First-principles data

amorphous Al64Si29Mg7 oxide by r2SCAN+rVV10 (remark: a learned potential made the glass) → density 2.894 g/cm³, Young's modulus 114.924 GPa, mean coordination of the cations 4.389, mean bond length 1.776 Å, formation energy -3.101 eV/atom
monoclinic Cr₂Rh₃Ir₄ in C2/m by r2SCAN → electrons per atom (filled shells, Cr 3d) 5.0, band centre from the Fermi level (filled shells, Cr 3d) -2.23 eV, electrons per atom (filled shells, Rh 4d) 8.2, band centre from the Fermi level (filled shells, Rh 4d) -3.29 eV, electrons per atom (filled shells, Ir 5d) 7.8, band centre from the Fermi level (filled shells, Ir 5d) -3.59 eV
diamond cubic Si in Fd-3m, Ga on Si's site next to interstitial Fe by HSE06 → binding energy (positive if they attract) (Ga_Si(-1) + Fe_i(+1) + h⁺ → Ga_Si–Fe_i(+1)) 0.81 eV, binding energy (positive if they attract) (Ga_Si(-1) + Fe_i(+1) → Ga_Si–Fe_i(0)) 0.58 eV
rock-salt ThC in Fm-3m by HSE06 → formation energy -0.37 eV per atom [observed: formation enthalpy -126.4 kJ/mol (cubic, 298 K)]
orthorhombic K₂AgSrCl₅ in Cmc2₁ by r2SCAN+rVV10 → electron density of states mass 0.47 m_e, effective density of conduction states at 300 K 8e+18 per cm³, distance to the next conduction band 0.79 eV, hole mass 2.6 m_e, hole density of states mass 3.6 m_e, effective density of valence states at 300 K 1.7e+20 per cm³
Ti5Rh4Ir in P4/mmm by r2SCAN → absorption of a small sphere in water (400 to 700 nm) 10 μm²/μm³, absorption of a small sphere in water (700 to 1350 nm) 5.0 μm²/μm³
monoclinic Ag₂ZnFeO₄ in P2/m by r2SCAN+U → density 6.78 g/cm³
NiGa2SnO6 in R3 by HSE06 → sizes of the largest moments within atomic spheres (Ni) 1.72 μB
orthorhombic YOsBeB in Pna2₁, temperature: 300 by Boltzmann equation in r2SCAN → mean lattice thermal conductivity in r2SCAN at 300 K 16.7 W/(m K), lattice thermal conductivity in its worst direction at 300 K by the Boltzmann equation in r2SCAN 14.87 W/(m K), ratio of the best direction's lattice thermal conductivity to the worst's at 300 K by the Boltzmann equation in r2SCAN 1.23, mean width of the phonons, as a share of their frequency, at 300 K by the Boltzmann equation in r2SCAN 0.52 %, share of the lattice thermal conductivity that is tunnelling between modes at 300 K by the Boltzmann equation in r2SCAN 0.53 %
triclinic Sr₃Bi₂V₃O₁₄ in P-1 by r2SCAN → shear modulus 27.1 GPa, Young's modulus 71.0 GPa, Poisson ratio 0.31, density 5.47 g/cm³, hydrostatic bulk modulus 57.9 GPa, universal anisotropy index 2.2
rhombohedral Ca₂Pt₃Ge in R-3m by r2SCAN → field gradient Vzz (Ca) -0.28 ×10²¹ V/m², field gradient's asymmetry (Ca) 0.00, quadrupole coupling size (Ca) 0.273 MHz, highest NQR line (Ca) 0.059 MHz, field gradient's asymmetry (Ge) 0.00
triclinic RbBe₂MnCl₈ in P-1 by r2SCAN+U+rVV10 → energy above hull 56 meV/atom, density 2.73 g/cm³
triclinic BaAg₂GeSe₃S in P1 by HSE06 → theoretical least direct gap 1.13 eV, theoretical band gap with spin-orbit coupling 1.13 eV
orthorhombic BaMn₂Ge₄As₃ in Amm2 by r2SCAN → formation energy -0.35 eV per atom
tetragonal ZnAlBSe₄ in I-4 by B1WC → theoretical band gap 3.37 eV
FePt4Zn in P4/mmm by PBEsol → volume 14.1 Å³ per atom